Simulation summary

Within HSE, monoclinic Cu2ZnGeO4 (P2/c, monoclinic) is found to have a net magnetic moment of 0.00 μB per formula unit.
monoclinic Cd2Sc2O5 (C2/m, monoclinic) was studied in r²SCAN, where its net magnetic moment equals 0.00 μB per formula unit.
Within HSE, Ca2MgZnAs2Cl2 (R3m) is found to have a net magnetic moment of 0.00 μB per formula unit.
Within r2SCAN+rVV10, cubic Cs2LiYI6 (Fm-3m, cubic) is found to have a net magnetic moment of 0.00 μB per formula unit.
C40 NbSi2 (P6222) was studied in r²SCAN, where its net magnetic moment equals 0.00 μB per formula unit.
BiMg2O2(PO4) (Cmcm) was studied in r2SCAN+rVV10, where its net magnetic moment equals 0.00 μB per formula unit.
tetragonal GaAlP2 (P-4m2, tetragonal) was studied in HSE06+D3, where its net magnetic moment equals 0.00 μB per formula unit.
Within TPSS, tetragonal Ni2Cu (I4/mmm, tetragonal) (remark: other calculations of this phase find no net moment) is found to have a net magnetic moment of 0.97 μB per formula unit.